Task: estimate the r²SCAN+SOC result for p-type carriers in tetragonal Bi2Ca2Ba2Se (space group I4/mmm, no. 139) (remark: The undoped crystal's own electrons and holes change the coefficient by 10 μV/K or more up to 10¹⁸ per cm³ at 600 K and up to 10¹⁹ at 900 K, and the second set's often at heavier doping and lower temperature too. Those values hang on the gap, and on giving electrons and holes the same relaxation time. r2SCAN usually makes a gap too narrow. HSE06 gives these bands a gap of 0.45 eV).
Answer: thermoelectric power at 900 K and a carrier density of 1e+18 cm⁻³ 39 μV K⁻¹, thermoelectric power at 900 K and a carrier density of 1e+19 cm⁻³ 207 μV K⁻¹, thermoelectric power at 900 K and a carrier density of 1e+20 cm⁻³ 177 μV K⁻¹ and thermoelectric power at 900 K and a carrier density of 1e+21 cm⁻³ 50 μV K⁻¹

Task: estimate the r²SCAN+SOC result for holes in BiCuS2 (space group Pnma) (remark: The undoped crystal's own electrons and holes change the coefficient by 10 μV/K or more up to 10¹⁹ per cm³ at 600 K and up to 10²⁰ at 900 K, and the second set's often at heavier doping and lower temperature too. Those values, of which some even have their sign reversed, hang on the gap, and on giving electrons and holes the same relaxation time. r2SCAN usually makes a gap too narrow).
Answer: thermoelectric power at 900 K and a carrier density of 1e+18 cm⁻³ -167 μV K⁻¹, thermoelectric power at 900 K and a carrier density of 1e+19 cm⁻³ -48 μV K⁻¹, thermoelectric power at 900 K and a carrier density of 1e+20 cm⁻³ 344 μV K⁻¹ and thermoelectric power at 900 K and a carrier density of 1e+21 cm⁻³ 206 μV K⁻¹

Task: estimate the HSE06+SOC result for n-type carriers in cubic SnZr3O8 (space group P-43m, no. 215).
Answer: thermoelectric power at 900 K and a carrier density of 1e+18 cm⁻³ -836 μV K⁻¹, thermoelectric power at 900 K and a carrier density of 1e+19 cm⁻³ -638 μV K⁻¹, thermoelectric power at 900 K and a carrier density of 1e+20 cm⁻³ -440 μV K⁻¹ and thermoelectric power at 900 K and a carrier density of 1e+21 cm⁻³ -249 μV K⁻¹

Q: What does r²SCAN+SOC give for n-type carriers in trigonal Sr3Ga3Ge2NbO14 (space group P321, no. 150)?
A: The thermoelectric power at 900 K and a carrier density of 1e+18 cm⁻³ is -694 μV K⁻¹, the thermoelectric power at 900 K and a carrier density of 1e+19 cm⁻³ is -496 μV K⁻¹, the thermoelectric power at 900 K and a carrier density of 1e+20 cm⁻³ is -302 μV K⁻¹ and the thermoelectric power at 900 K and a carrier density of 1e+21 cm⁻³ is -124 μV K⁻¹.